compound, space group, functional, S_vib(50 K) [J/(mol K)], S_vib(100 K) [J/(mol K)], S_vib(200 K) [J/(mol K)], S_vib(298 K) [J/(mol K)], S_vib(600 K) [J/(mol K)], S_vib(1000 K) [J/(mol K)]
Sr3CoTi2O9, P-3m1, r²SCAN+U, 15, 72, 201, 309, 540, 723
gillespite-type BaCrSi4O10, -, r²SCAN+U, 34, 90, 197, 290, 504, 688
BiInTe2, R3m, r²SCAN+rVV10, 51.6, 108.4, 174.0, 213.2, 282.8, 333.6
Ti4SiN3, P63/mmc, r²SCAN, 3.2, 23.2, 80.8, 135.2, 254.4, 352.0